Compound  Space group  Method  Remark  Magnetic moment per formula unit [μB]
Ra2YGaTe5  P-1  r2SCAN  -  0.00
KScIn2F6 (potassium scandium indium fluoride)  Fm-3m  r2SCAN  -  0.00
Li5CN3  Cm  r2SCAN  -  0.00
BaSr2CaSnSeS4  P1  r²SCAN+rVV10  -  0.00
MgIn2Se4 (magnesium indium selenide)  P2_1/m  r²SCAN+rVV10  -  0.00
LiBiSe2 (lithium bismuth selenide)  P-3m1  r²SCANh  -  0.00
Cu-Ni-Zn compound CuNi5Zn2  I4/mmm  r²SCAN+rVV10  another spin order may be lower  1.86
LaCl3 (lanthanum chloride)  Pnma  r2SCAN  -  0.00
Ti2RuIr  Fm-3m  PBEsol  -  0.00
Ti-Fe-In compound Ti6Fe5In2  Cmmm  PBEsol  -  0.00
Eu3HgSTe3  R3m  SCAN+rVV10  another spin order may be lower  21.00
CsRh3PbS2  R-3m  PBEsol  -  0.00